Simulation summary

Rb₂BeTiSe₄ [Fddd, no. 70] was studied in r2SCAN+rVV10, where its me* along a equals 0.86 m_0, its effective electron mass in the c direction equals 3.4 m_0 and its electron effective mass along [010] equals 3.7 m_0. Within DFT-r2SCAN, RaGd₂PdO₅ [P4/mbm, no. 127] is found to have an effective mass of conduction electrons within the a–b plane of 5.6 m_0 and an effective electron mass in the c direction of 1.8 m_0. CsBe₂GaF₈ [R3̄m, no. 166] was studied in DFT-r2SCAN, where its effective mass of conduction electrons within the a–b plane equals 0.70 m_0 and its effective electron mass in the c direction equals 0.71 m_0. Li₂WSi₂O₇ [P1̄, no. 2] was studied in r2SCAN+U, where its CB effective mass me* at 22° from the a* direction equals 22 m_0. Within DFT-r2SCAN, Gd3AlO6 [Cmc21] is found to have a me* along a of 1.8 m_0, an electron effective mass along [010] of 4.4 m_0 and an effective electron mass in the c direction of 4.5 m_0. C₁₈H₁₀FeN₆Pd [Pnnm, no. 58] was studied in r2SCAN+rVV10, where its electron effective mass along [010] equals 1.5 m_0, its effective electron mass in the c direction equals 3.8 m_0 and its me* along a equals 4.7 m_0. Within DFT-r2SCAN, KSF₅ [Pnma, no. 62] is found to have a me* along a of 1.0 m_0, an electron effective mass along [010] of 1.6 m_0 and an effective electron mass in the c direction of 2.1 m_0. Within DFT-r2SCAN, Sr₂Pb [Pnma, no. 62] is found to have a me* along a of 0.082 m_0, an electron effective mass along [010] of 0.10 m_0 and an effective electron mass in the c direction of 0.14 m_0. Ba3Sr4Sn4 [Immm] was studied in DFT-r2SCAN, where its electron effective mass along [010] equals 0.23 m_0, its me* along a equals 0.62 m_0 and its effective electron mass in the c direction equals 1.3 m_0. Within r2SCAN+rVV10, C₂₀H₁₄Te₂ [C2/c, no. 15] is found to have a CB effective mass me* at 20° from the a* direction of 3.0 m_0, an electron m* at 20° relative to the c axis of 11 m_0 and an electron effective mass along [010] of 25 m_0. Within r2SCAN+U, Zn3Fe8GaO16 [Pm] is found to have a me* along a of 1.4 m_0, an electron effective mass along [010] of 1.9 m_0 and an effective electron mass in the c direction of 40 m_0. Within r2SCAN+rVV10, SeS (selenium monosulfide) [P1, no. 1] is found to have an electron effective mass at 2° from c* of 0.46 m_0, an effective electron mass at 5° to the [11̄0] direction of 0.74 m_0 and an effective electron mass at 4° to the [110] direction of 1.4 m_0. FrAg(NO₃)₂ [C2/m, no. 12] was studied in DFT-r2SCAN, where its effective electron mass in the c direction equals 2.1 m_0 and its electron effective mass along [010] equals 3.8 m_0. Within DFT-r2SCAN, MoN₂ (molybdenum dinitride) [P6̄m2, no. 187] is found to have an effective mass of conduction electrons within the a–b plane of 0.48 m_0 and an effective electron mass in the c direction of 1.8 m_0. Within r2SCAN+rVV10, C₇H₁₂Cl₃NO₄ [P1̄, no. 2] is found to have an effective electron mass at 11° to the b* axis of 4.4 m_0, an effective electron mass at 9° to the [101̄] direction of 5.7 m_0 and a CB effective mass me* at 24° from the a* direction of 9.6 m_0. NaRaPO₄ [P3m1, no. 156] was studied in DFT-r2SCAN, where its effective mass of conduction electrons within the a–b plane equals 0.46 m_0 and its effective electron mass in the c direction equals 0.44 m_0.